Calculated properties

| Compound | Symmetry | Theory | Result |
|---|---|---|---|
| potassium nickel chloride K$_{3}$NiCl$_{6}$ | No. 128 | r2SCAN+U+rVV10 | electrons per atom (filled shells, K 3p) 6.0; band centre from the valence band top (filled shells, K 3p) -11.69 eV; electrons per atom (filled shells, Ni 3d) 8.2; band centre from the valence band top (filled shells, Ni 3d) -3.37 eV; electrons per atom (filled shells, Cl 3p) 5.6; band centre from the valence band top (filled shells, Cl 3p) -1.50 eV |
| rubidium scandium indium oxide Rb$_{2}$ScInO$_{4}$ | No. 164 | r2SCAN | electrons per atom (filled shells, In 5p) 0.8; band centre from the valence band top (filled shells, In 5p) -2.37 eV; electrons per atom (filled shells, O 2p) 5.1; band centre from the valence band top (filled shells, O 2p) -1.32 eV |
| potassium strontium neptunium oxide K$_{2}$SrNp$_{2}$O$_{7}$ | No. 139 | r2SCAN+U | electrons per atom (filled shells, O 2p) 4.8; band centre from the valence band top (filled shells, O 2p) -3.38 eV |
| titanium gallium nitride Ti$_{10}$Ga$_{6}$N | No. 162 | r2SCAN | electrons per atom (filled shells, N 2p) 4.2; band centre from the Fermi level (filled shells, N 2p) -4.89 eV |
| intermetallic Ta$_{2}$Ru$_{3}$Ga | No. 65 | r2SCAN | electrons per atom (filled shells, Ga 4p) 2.3; band centre from the Fermi level (filled shells, Ga 4p) -4.47 eV |
| Os$_{2}$La$_{2}$Ge$_{2}$C | No. 12 | r2SCAN | electrons per atom (filled shells, La 5d) 2.1; band centre from the Fermi level (filled shells, La 5d) -2.68 eV; electrons per atom (filled shells, La 4f) 0.2; band centre from the Fermi level (filled shells, La 4f) -2.07 eV; electrons per atom (filled shells, Os 5d) 6.9; band centre from the Fermi level (filled shells, Os 5d) -3.07 eV |
| barium tin phosphide Ba$_{5}$Sn$_{2}$P$_{6}$ | No. 55 | r2SCAN+rVV10 | electrons per atom (filled shells, Ba 5p) 6.0; band centre from the valence band top (filled shells, Ba 5p) -13.06 eV; electrons per atom (filled shells, Sn 5s) 1.3; band centre from the valence band top (filled shells, Sn 5s) -7.99 eV; electrons per atom (filled shells, Sn 5p) 2.4; electrons per atom (filled shells, P 3p) 4.4 |
| GdVO4 | P4/nbm | r2SCAN | electrons per atom (filled shells, Gd 5d) 1.1; band centre from the valence band top (filled shells, Gd 5d) -3.21 eV; electrons per atom (filled shells, Gd 4f) 7.1; band centre from the valence band top (filled shells, Gd 4f) -2.61 eV; electrons per atom (filled shells, V 3d) 2.9; band centre from the valence band top (filled shells, V 3d) -3.55 eV |